## SmRh(100) grown on YMg(100)
r²SCAN+rVV10 results
W_sep: 4.09 J m-2
shortest interatomic distance across the interface: 2.63 Å
contact potential difference: 1.20 eV